| Crystal | Symmetry | Case | Method | Remark | Result | observed |
|---|---|---|---|---|---|---|
| Na6UMo4O18 | P-1 | - | r²SCAN | - | electrons per atom (filled shells, U 6d) 1.7; band centre from the valence band top (filled shells, U 6d) -3.24 eV; electrons per atom (filled shells, U 5f) 2.6; band centre from the valence band top (filled shells, U 5f) -1.70 eV; electrons per atom (filled shells, Mo 4d) 3.4; band centre from the valence band top (filled shells, Mo 4d) -3.32 eV | - |
| CsCuHfTe3 | P21/m | - | r2SCAN+rVV10 | - | theoretical band gap 0.2 eV | - |
| ScHfS₃ | P2₁/m, no. 11 | - | r²SCAN | - | shear modulus 36.8 GPa; Young's modulus 92.8 GPa; Poisson ratio 0.26; density 5.06 g/cm³; hydrostatic bulk modulus 62.1 GPa; universal anisotropy index 1.1 | - |
| HoCuS₂ | Pnma, no. 62 | V_S center, site 4c at 0.3 0.25 0.26, in the growth that favours it most | r2SCAN with HSE06 band edges | further charges may be stable | formation energy with Fermi level at valence band top (charge +2) 0.77 eV; formation energy with Fermi level at valence band top (charge +1) 2.17 eV; formation energy with Fermi level at valence band top (charge 0) 3.29 eV; formation energy with Fermi level at valence band top (charge -1) 6.04 eV; formation energy with Fermi level at valence band top (charge -2) 9.02 eV | - |
| Cr₄Ni | Fmmm, no. 69 | - | LDA | - | density of states within about 0.4 eV of the Fermi level 0.924 states/eV per atom | - |
| AcIO4 | P21/c | - | r²SCAN | - | electrons per atom (filled shells, O 2p) 4.8; band centre from the valence band top (filled shells, O 2p) -2.54 eV | - |
| V5S8 | C2/m | at 600 K | r²SCAN | - | median free path (heat carriers) 20 nm; median speed (heat carriers) 3.4 km/s; median lifetime (heat carriers) 5.3 ps | - |
| chalcopyrite-type zinc silicon phosphide(110) slab | - | - | r²SCAN | - | surface ionization energy 5.8 eV | - |
| AuSnAs | P3m1, no. 156 | - | PBEsol | - | lowest optical phonon at the zone centre (negative if imaginary) 96.77 cm⁻¹ | - |
| Ca3BPO3 | P63/mmc | - | RS-DDH | - | theoretical smallest direct gap 3.805 eV | - |
| Y3Ir2PtSn3 | P-62m | - | r²SCAN | - | bulk modulus 124 GPa | - |
| Al₆NP₂As₃ | P3m1, no. 156 | - | HSEsol | - | theoretical band gap 0.8 eV | - |
| GaSCl | Amm2, no. 38 | +1.5% biaxial strain in the (001) plane, other dimensions held | HSE06+BSE | - | binding energy of the lowest direct exciton 0.931 eV; energy of the lowest bright exciton 3.507 eV; refractive index at 589 nm with excitons 2.143 | - |
| fairfieldite (Ca₂Mn(PO₄)₂·2H₂O) | - | - | r2SCAN+U | - | energy above hull 0.0 meV/atom; density 3.11 g/cm³ | density = 3.095 g/cm³ (fairfieldite, single crystal, calculated from X-ray cell) |
| Ca₄MgTa₃N₈ | R3̄m, no. 166 | - | r²SCAN | - | colour CIELAB (L*) 55; colour CIELAB (a*) -2; colour CIELAB (b*) -8; colour CIELAB (C*) 8 | - |
| TiGe₃O₈ | Cmmm, no. 65 | - | HSE06 | - | net magnetic moment 0.0 μB per atom | - |
| ZrNbSn | I4/mmm | +3% biaxial strain in the (110) plane | MACE-MPA-0 (machine-learned potential) | - | lowest optical phonon at the zone centre (negative if imaginary) 73.23 cm⁻¹ | - |
| SrTeS₃ | P2₁2₁2₁, no. 19 | - | r2SCAN+rVV10 | - | bulk modulus 34 GPa | - |
| Cu₅Si (pentacopper silicide) | P6̄2m, no. 189 | -3% uniaxial strain along [11-20], other dimensions held | HSE06 | - | density of states within about 0.2 eV of the Fermi level 0.225 states/eV per atom; energy relative to the unstrained cell 5.935 meV/atom; uniaxial stress, positive in tension -5.298 GPa | - |
| a-Zn₀.₅In₀.₃₂Ga₀.₁₈O₁.₂₅ | - | - | r2SCAN+rVV10 | a learned potential made the glass | density 5.999 g/cm³; Young's modulus 96.8 GPa; mean coordination of the cations 4.66; mean bond length 2.029 Å; formation energy -1.71 eV/atom | - |
| AlZr₃N₅ | C2/m, no. 12 | - | PET-MAD, harmonic, on a structure that the potential relaxed and DFT didn't | - | lowest optical phonon at Γ (negative if imaginary) by a learned potential 82 cm⁻¹; highest phonon at Γ without the LO shift by a learned potential 823 cm⁻¹; lowest phonon among the waves that double the cell (negative if imaginary) by a learned potential 48 cm⁻¹; most imaginary phonon (negative, or 0 if there is none) by a learned potential 0 cm⁻¹; top of the phonon spectrum by a learned potential 833 cm⁻¹; mean phonon frequency by a learned potential 398 cm⁻¹ | - |
| CaMgAu2In2 | P-3m1 | - | r²SCAN | without LO-TO splitting | highest zone-center phonon frequency 210 cm⁻¹ | - |
| MgB₂C₂ | Cmce, no. 64 | at 300 K | r²SCAN | - | lattice thermal conductivity 26 W/(m K); isotopically pure lattice thermal conductivity 29 W/(m K); lattice thermal conductivity in 100 nm grains 18 W/(m K); lattice thermal diffusivity 12 mm²/s; isochoric heat capacity 2.19 MJ/(m³ K); heat capacity weighted anharmonic linewidth percent of frequency 0.74 | - |
| Ca₂Pd₃Bi | R3̄m, no. 166 | - | HSE06 | - | elastic constant C33 142.4 GPa; elastic constant C44 19.41 GPa; Poisson's ratio (Hill average) 0.342 | - |